crystal  space group  functional  result  lab value
triclinic AuO<sub>3</sub>Se  P-1  r2SCAN+rVV10  formation energy relative to the convex hull 33 meV atom⁻¹; cohesive energy (E<sub>coh</sub>) 3.51 eV per atom; calculated density 7.07 g/cm³; formation energy per atom including spin-orbit coupling -0.500 eV per atom  -
triclinic BaYF<sub>6</sub> (barium yttrium fluoride)  P-1  DFT-r2SCAN  formation energy relative to the convex hull 81 meV atom⁻¹; cohesive energy (E<sub>coh</sub>) 5.20 eV per atom; calculated density 4.68 g/cm³  -
orthorhombic RbLuMgS<sub>3</sub> (rubidium lutetium magnesium sulfide)  Cmcm  r2SCAN+rVV10  formation energy relative to the convex hull 69 meV atom⁻¹; cohesive energy (E<sub>coh</sub>) 4.66 eV per atom; calculated density 4.13 g/cm³  -
Cs3GaBi2  Ibam  r2SCAN+rVV10  formation energy relative to the convex hull 38 meV atom⁻¹; cohesive energy (E<sub>coh</sub>) 2.22 eV per atom; calculated density 5.32 g/cm³; formation energy per atom including spin-orbit coupling -0.477 eV per atom  -
Cs2InPu3O12  C2/m  r2SCAN+U  formation energy relative to the convex hull 68 meV atom⁻¹; calculated density 6.58 g/cm³  -
KPb2BiCl8  P2/m  r2SCAN+rVV10  formation energy relative to the convex hull 65 meV atom⁻¹; cohesive energy (E<sub>coh</sub>) 3.16 eV per atom; calculated density 4.14 g/cm³; formation energy per atom including spin-orbit coupling -1.394 eV per atom  -
ReBrCl3  C2/m  r2SCAN+rVV10  formation energy relative to the convex hull 4 meV atom⁻¹; cohesive energy (E<sub>coh</sub>) 3.45 eV per atom; calculated density 5.22 g/cm³; formation energy per atom including spin-orbit coupling -0.753 eV per atom  -
tetragonal K<sub>2</sub>MnAuBr<sub>6</sub> (potassium manganese gold bromide)  I4/m  r2SCAN+U+rVV10  formation energy relative to the convex hull 68 meV atom⁻¹; calculated density 4.52 g/cm³; formation energy per atom including spin-orbit coupling -1.181 eV per atom  -
CuSO4·H2O  P-1  r2SCAN+rVV10  formation energy relative to the convex hull 0.0 meV atom⁻¹; cohesive energy (E<sub>coh</sub>) 4.13 eV per atom; calculated density 3.42 g/cm³  -
orthorhombic Ca<sub>4</sub>NSbSe  Cmcm  r2SCAN+rVV10  formation energy relative to the convex hull 83 meV atom⁻¹; cohesive energy (E<sub>coh</sub>) 4.27 eV per atom; calculated density 3.64 g/cm³; formation energy per atom including spin-orbit coupling -1.535 eV per atom  -
orthorhombic K<sub>2</sub>AgCaCl<sub>5</sub> (potassium silver calcium chloride)  Cmc2<sub>1</sub>  r2SCAN+rVV10  formation energy relative to the convex hull 11 meV atom⁻¹; cohesive energy (E<sub>coh</sub>) 3.64 eV per atom; calculated density 2.83 g/cm³  -
rhombohedral LiSr<sub>3</sub>OsO<sub>6</sub> (lithium strontium osmium oxide)  R-3c  DFT-r2SCAN  formation energy relative to the convex hull 0.0 meV atom⁻¹; cohesive energy (E<sub>coh</sub>) 5.40 eV per atom; calculated density 6.14 g/cm³; formation energy per atom including spin-orbit coupling -2.475 eV per atom  -
trigonal I<sub>7</sub>PoSc<sub>3</sub>  P3m1  r2SCAN+rVV10  formation energy relative to the convex hull 8 meV atom⁻¹; cohesive energy (E<sub>coh</sub>) 3.68 eV per atom; calculated density 5.08 g/cm³; formation energy per atom including spin-orbit coupling -1.348 eV per atom  -
monoclinic Cl<sub>4</sub>CsI  C2/c  r2SCAN+rVV10  formation energy relative to the convex hull 0.0 meV atom⁻¹; cohesive energy (E<sub>coh</sub>) 2.35 eV per atom; calculated density 3.40 g/cm³; formation energy per atom including spin-orbit coupling -1.104 eV per atom  Cl4CsI (phase not stated): density 3.374 g/cm³ (263 K)
tetragonal AlAtNiO<sub>6</sub>  P4<sub>2</sub>nm  r2SCAN+U  formation energy relative to the convex hull 95 meV atom⁻¹; calculated density 6.73 g/cm³; formation energy per atom including spin-orbit coupling -1.237 eV per atom  -
NaLi2CuH4  I-42m  DFT-r2SCAN  formation energy relative to the convex hull 27 meV atom⁻¹; cohesive energy (E<sub>coh</sub>) 2.47 eV per atom; calculated density 2.19 g/cm³  -